Calculated properties

formula, space group, functional, result
MgCdTe2, Cm, PET-OMAD-S (machine-learned potential), conventional cell volume 540.8 Å³; number of formula units Z 4
monoclinic Se2Br, No. 12, HSE06+D3(BJ), conventional cell volume (12 atoms) 317.2 Å³
triclinic C26H26Cl2N2S3, No. 2, PET-MAD-S 1.6+D3(BJ) (machine-learned potential), conventional cell volume 1268 Å³; number of atoms in the cell 118
rhombohedral KH3F4, No. 146, DFT (r2SCAN), "conventional cell volume (hexagonal axes, 24 atoms) 368.4 Å³"